Computed values

| Compound | Space group | System | Theory | Remark | Result |
|---|---|---|---|---|---|
| GaTeI | P2₁/c | antimony incorporated on the tellurium sublattice (Sb(Te)) | r2SCAN+rVV10, against HSE06's band edges | - | acceptor level above the VBM 0.88 eV; depth of the defect's deepest level from the nearer band edge 0.88 eV |
| C14H10Cu2N6O | Pc | - | r2SCAN+rVV10 | - | average partial charge on copper by Bader partitioning 0.80 e; average partial charge on carbon by Bader partitioning 0.40 e; average partial charge on oxygen by Bader partitioning -1.21 e; average partial charge on nitrogen by Bader partitioning -1.22 e; average partial charge on hydrogen by Bader partitioning 0.13 e |
| Ga₄Al₂N₃P₃ | P2 | silicon incorporated on the phosphorus sublattice (Si(P)) (next to 4 Ga), 1/6 substitution | DFT (PBEsol) | - | a-axis lattice constant 4.908 Å; unit cell dimension b 5.077 Å; length of lattice vector c 7.825 Å; average distance from the impurity site to the 4 nearest atoms 2.318 Å; change in cell volume per atom 0.387 % |
| tantalum iridium antimonide (Ta₄Ir₅Sb₅) | I4̄ | 600 K | r2SCAN meta-GGA | - | intragrain lattice thermal conductivity along a for a grain size of 100 nm 3.7 W m⁻¹ K⁻¹; lattice contribution to the thermal conductivity along b within one grain of size 100 nm 3.7 W m⁻¹ K⁻¹; lattice thermal conductivity along the c axis within a single 100 nm grain 4.0 W m⁻¹ K⁻¹ |
| Mg₂GaPN₄ | Pmn2₁ | - | HSE06 hybrid DFT | - | computed smallest direct gap 4.05 eV |
| wurtzite-derived Mg₂PN₃ | - | +1% strain applied along the [001] axis | r2SCAN meta-GGA | - | strain energy 0.505 meV per atom; longitudinal stress in uniaxial tension (+) or compression (−) 1.500 GPa |
| ordered Mg₀.₇₅Hg₀.₂₅Se | Pmn2₁ | - | r2SCAN and r2SCAN+rVV10 | signs depend on the cell's orientation | ionic Pockels coefficient r33 -1.22 pm/V; ionic Pockels coefficient r13 1.03 pm/V; ionic Pockels coefficient r51 0.68 pm/V; ionic Pockels coefficient r23 0.60 pm/V; ionic Pockels coefficient r42 0.49 pm/V |
| intermetallic CoPdAl₂ | P4/mmm | - | r2SCAN meta-GGA | - | mean atomic volume 13.0 A^3/atom |
| BiNi2ScO6 | R3 | - | r2SCAN+U | - | r.m.s. amplitude of thermal vibration of O along the c-axis at T = 298 K 0.077 Å; square root of the mean-square displacement (MSD) of O along an axis normal to c at 298 K 0.072 Å |
| LiSbF6 | R-3 | - | r2SCAN meta-GGA | - | average self-force constant of Li 44 N/m; average self-force constant of Sb 826 N/m; average self-force constant of F 164 N/m |
| corundum-type In2O3 | R-3c | S on O's site, in the growth that favours it most | r2SCAN with HSE06 band edges | further charges may be stable | defect formation energy ΔH_D,q (q = +4, E_F = E_V) -3.08 eV; defect formation energy ΔH_D,q (q = +3, E_F = E_V) -1.46 eV; defect formation energy ΔH_D,q (q = +2, E_F = E_V) -0.94 eV; defect formation energy ΔH_D,q (q = +1, E_F = E_V) 0.63 eV; defect formation energy ΔH_D,q (q = 0, E_F = E_V) 1.69 eV |
| Ba2AlNbO6 | Fm-3m | +2% biaxial strain in the (111) plane | HSE06+BSE | - | binding energy E_bind of the lowest momentum-direct exciton 0.733 eV; refractive index n at 589 nm with electron-hole interaction 2.256 |
| ordered Mg₂Sn₀.₅Si₀.₅ | R3̄m | 300 K | r2SCAN meta-GGA | - | intragrain lattice thermal conductivity along a for a grain size of 100 nm 3.9 W m⁻¹ K⁻¹; lattice contribution to the thermal conductivity along b within one grain of size 100 nm 3.9 W m⁻¹ K⁻¹; lattice thermal conductivity along the c axis within a single 100 nm grain 2.7 W m⁻¹ K⁻¹ |
| amorphous Hf30Sr29Al21Ti20 oxide | - | - | r2SCAN with HSE06's shift | a learned potential made the glass | computed E_g (Tauc) 4.698 eV; refractive index (633 nm) 1.917 |
| ZnS₀.₄₃₇₅Se₀.₃₇₅Te₀.₁₈₇₅/Zn₀.₆₈₇₅Mg₀.₃₁₂₅S₀.₈₁₂₅Te₀.₁₈₇₅ (substrate: MgS(001)) | - | - | HSE06 + spin-orbit coupling | - | CBO (Zn₀.₆₈₇₅Mg₀.₃₁₂₅S₀.₈₁₂₅Te₀.₁₈₇₅ − ZnS₀.₄₃₇₅Se₀.₃₇₅Te₀.₁₈₇₅) 0.015 eV; VBO (ZnS₀.₄₃₇₅Se₀.₃₇₅Te₀.₁₈₇₅ − Zn₀.₆₈₇₅Mg₀.₃₁₂₅S₀.₈₁₂₅Te₀.₁₈₇₅) 0.381 eV; computed band gap E_g of ZnS₀.₄₃₇₅Se₀.₃₇₅Te₀.₁₈₇₅ 2.231 eV; computed band gap E_g of Zn₀.₆₈₇₅Mg₀.₃₁₂₅S₀.₈₁₂₅Te₀.₁₈₇₅ 2.628 eV |
| CaTiAs2 | R-3m | - | r2SCAN meta-GGA | - | formation enthalpy -1.19 eV atom⁻¹ |
| amorphous Nb2O5 | - | S on O's site, mean over sites | HSE06 hybrid DFT | this method missed its lab check; a learned potential made the glass | E_vert(+1→+2) referenced to the valence band maximum 0.60 eV; vertical defect level below E_c, charge state +1 to +2 3.73 eV; E_vert(+1→0) referenced to the valence band maximum 3.22 eV; vertical defect level below E_c, charge state +1 to 0 1.10 eV; E_vert(0→+1) referenced to the valence band maximum 0.79 eV; vertical defect level below E_c, charge state 0 to +1 3.52 eV |
| Y-211 (Y211) | - | (001) face, terminated by Cu over 2 O, from the bulk band edges | r2SCAN meta-GGA | - | CBM depth below vacuum 2.72 eV |
| strontium yttrium silver sulfide (SrYAgS₃) | P2₁/m | - | r2SCAN + spin-orbit coupling | - | valence-band spin splitting Δ_v 0.00 meV; valence-band spin-splitting constant 0.00 eV Å; conduction-band spin splitting Δ_c 0.00 meV; spin-splitting strength α in the conduction band 0.00 eV Å |
| AlNbO4 | P2/c | electrons | HSE06 + spin-orbit coupling | - | highest power factor normalised by the relaxation time at room temperature with a Seebeck coefficient of magnitude no less than 100 microvolts per K 12 ×10¹⁰ W/(m K² s) |
| C28H26CuN4O10 | P-1 | - | r2SCAN+rVV10 shifted to the HSE06 gap | - | threshold energy for direct absorption of 1 per micrometer 4.42 eV; computed energy difference ΔE (absorption onset minus band gap) 0.59 eV; threshold energy for direct absorption of 10 per micrometer 5.59 eV; direct-transition absorption coefficient α(589 nm) 0.00 per μm; ideal solar conversion efficiency of a 0.5 micron thick PV cell without phonon-assisted absorption 0.0 % |
| C₂₂H₂₆Br₂CuN₂O₄ | P1̄ | - | r2SCAN+rVV10 shifted to the HSE06 gap | - | n(0) 1.77; ε_inf 3.13; refractive index at a wavelength of 589 nm 1.81; birefringence in the long-wavelength limit 0.402; 589 nm birefringence 0.460; Abbe value 23 |
| Hf2MoN | Immm | - | SevenNet-l3i5 (machine-learned potential) | - | wavenumber of the lowest-lying optical phonon at the Brillouin zone centre (negative if imaginary) 114.6 cm-1 |
| intermetallic Ta₈Fe | I4/mmm | - | r2SCAN meta-GGA | - | zz component of the Fe electric-field-gradient tensor in its principal axis system 3.24 ×10²¹ V/m²; Fe-site field-gradient asymmetry parameter 0.08 |
| strontium pyroantimonate weberite | - | temperature: 300 | HSE06 hybrid DFT | - | BTE-calculated κ_latt in the direction of easiest heat flow at room temperature (DFT-HSE06) 4.42 W m⁻¹ K⁻¹; average isotopically pure lattice thermal conductivity at room temperature (BTE, HSE06) 3.65 W m⁻¹ K⁻¹; four-phonon scattering rate normalized to the total rate for heat-carrying phonons at room temperature (BTE at the HSE06 level) 16.2 %; Λ at κ_cum/κ_L = 0.5 (HSE06 phonon BTE, 300 K) 20.7 nm; κ_lat (a axis, 300 K, HSE06 BTE) 3.39 W m⁻¹ K⁻¹; κ_L along b at room temperature (BTE, HSE06) 4.42 W m⁻¹ K⁻¹ |
| BaIr(PO₄)₂ | C2/m | - | r2SCAN meta-GGA | - | G 38.4 GPa; Young's modulus E 98.2 GPa; ν 0.28; density 5.27 g/cm^3; B 63.7 GPa; A^U 0.85 |
| Ba₇Ag(BO₃)₆ | P1̄ | - | r2SCAN meta-GGA | - | stiffness coefficient c11 92.8 GPa; stiffness coefficient c12 39.8 GPa; stiffness coefficient c13 53.0 GPa; stiffness coefficient c22 102 GPa; stiffness coefficient c23 49.6 GPa; stiffness coefficient c33 88.9 GPa |
| calcium magnesium tin chloride (CaMgSnCl₆) | P3̄1c | - | r2SCAN+rVV10 | - | formation energy relative to the convex hull 39 meV per atom; energy of cohesion 3.75 eV atom⁻¹; density 2.80 g/cm^3; ΔE_f with SOC -2.042 eV atom⁻¹ |
| intermetallic ZrPdIn₅ | P4/mmm | neutral indium self-interstitial (Inᵢ), cell size N_atoms = 28 | r2SCAN meta-GGA | - | largest displacement of a host atom 0.201 Å |
| sodium calcium cobalt nitride (NaCa₂CoN₃) | Cmcm | neutral nitrogen vacancy defect (v(N)), under nitrogen-rich conditions | r2SCAN meta-GGA | - | defect formation enthalpy ΔH_f 0.84 eV |
| intermetallic TiCo₃ | P6₃/mmc | - | r2SCAN meta-GGA | doubtful | magnetic moment per atom 0.72 μ_B/atom |
| C₇H₆N₂S | P2₁/m | - | HSE06 hybrid DFT | - | computed smallest direct gap 4.21 eV; computed SOC-corrected band gap 4.16 eV |